| crystal | space group | method | result |
|---|---|---|---|
| monoclinic Y$_6$BiAs$_5$ | C2/m | r²SCAN+rVV10 | volume 26 Å³ per atom |
| tetragonal CrIrPt$_2$ | P4/mmm | r²SCAN+SOC | magnetic anisotropy constant 10.5 MJ/m³; magnetic anisotropy energy 3.8 meV per magnetic atom; magnetic anisotropy field 51 T; magnetic hardness parameter 6.99; bound on the energy product 54 kJ/m³; spin magnetisation 0.52 T |